| Crystal | Symmetry | Case | Method | Remark | Result |
|---|---|---|---|---|---|
| Rb2SrP2O6 | C2/m | - | r2SCAN | - | average QTAIM atomic volume of Rb 25.2 Å³; average QTAIM atomic volume of Sr 17.0 Å³; average QTAIM atomic volume of P 5.4 Å³; average QTAIM atomic volume of O 17.7 Å³ |
| Ba2AlGeP | P21/m | - | r2SCAN+rVV10 | - | constant-volume specific heat capacity at 298 K 0.289 kJ/(kg K) |
| C1 N6 O1 | Pnma | pressurized to 3 GPa | r2SCAN+D3(BJ) | - | E$_{onset}$ (α = 10 μm⁻¹) 3.876 eV; R(589 nm) 12.92 %; optical constant n at 589 nm 2.122; optical extinction coefficient at a wavelength of 589 nm 0.000; optical constant n at 193 nm 2.008; optical extinction coefficient at a wavelength of 193 nm 0.552 |
| In5 N1 P4 | R3m | ε_[0001] = +3%, uniaxial | SevenNet-0 (machine-learned potential) | - | strain energy per atom 5.480 meV per atom; uniaxial stress σ (positive in tension) 2.412 GPa |
| AlN(000$\bar{1}$) with a WN overlayer | - | - | r2SCAN with HSE06 band edges | this method failed its lab check | n-type SBH 2.62 eV; p-type SBH 2.99 eV |
| Hf3 S3 Se1 Te2 | P31m | - | HSE06+D3(BJ) | - | formation enthalpy -1.51 eV atom⁻¹ |
| Sb1 Sn4 Sr3 | I4/mcm | - | r2SCAN | - | strontium 4d density of states at the Fermi energy per eV per strontium atom 0.28; tin 5s density of states at the Fermi energy per eV per tin atom 0.057; tin 5p density of states at the Fermi energy per eV per tin atom 0.42; antimony 5s density of states at the Fermi energy per eV per antimony atom 0.006; antimony 5p density of states at the Fermi energy per eV per antimony atom 1.45 |
| Al1 Ir1 Zn2 | I4/mmm | - | r2SCAN | - | lightness in the CIE L*a*b* color space 71; a* (CIELAB colour) 1; b* coordinate in CIELAB colour space -4; chroma C* 4 |
| ThSe$_{2}$(001)/RbLaO$_{2}$(0001) | - | - | r2SCAN+rVV10 | - | work of interfacial separation 0.35 J/m²; shortest nearest-neighbour distance across the interface 3.47 angstrom |
| Ca3 Pd7 Sb4 | C2/m | - | r2SCAN | - | ρ × λ (worst axis) 54.7 ×10⁻¹⁶ Ω m² |
| Ba3 Bi1 P1 | Pnma | - | r2SCAN+rVV10 | - | average QTAIM atomic volume of Ba 33.9 Å³; average QTAIM atomic volume of Bi 70.5 Å³; average QTAIM atomic volume of P 43.7 Å³ |
| NiB(110)/LaCuO$_{2}$(01$\bar{1}$2) | - | - | r2SCAN+rVV10 | - | shortest nearest-neighbour distance across the interface 1.93 angstrom; interface dipole potential 1.42 eV |
| MgZnSe2 | Pna21 | Se vacancy, site 4a at 0.09 0.13 0.38 | r2SCAN+rVV10 with HSE06 band edges | - | ZPL energy for electron capture by the +1 charge state 1.82 eV; Franck-Condon shift d$_{FC}$ for capture of an electron by a center of charge +1 1.38 eV; ⟨ħω⟩ (e⁻ capture, initial q = +1) 14 meV; HR factor S, lower limit (e⁻ capture, charge state +1) 101.5; classical NMP barrier (e⁻ capture, initial charge state +1) 0.04 eV |
| Ag1 Mg1 Sr2 | P4/mmm | - | MS2 | - | mean atomic volume 32.8 Å3/atom |
| perovskite YGaO$_{3}$ | - | neutral point defect v$_{Y}$, Y-rich limit | r2SCAN | - | formation energy E$_{f}$ 13.66 eV |
| Co3 H2 K2 O10 V2 | C2/m | evaluated at temperature T = 300 K | r2SCAN+U | - | median mean free path of heat-carrying phonons 31 nm; κ-weighted median phonon speed 3.0 km s⁻¹; median relaxation time τ of the heat carriers 9.4 ps |